DFT results

Task: estimate the PET-OMat-S (machine-learned potential) result for trigonal lithium indium ditelluride (space group P-3m1) (-0.75% uniaxial strain along [11-20]) (remark: without LO-TO splitting).
Answer: ω_max(Γ) 216 cm-1

Q: What does r2SCAN meta-GGA give for NaAg4Br5 (space group I4/mmm) (+0.8% biaxial strain in the (001) plane) (remark: without LO-TO splitting)?
A: The ω_max(Γ) is 165 cm-1.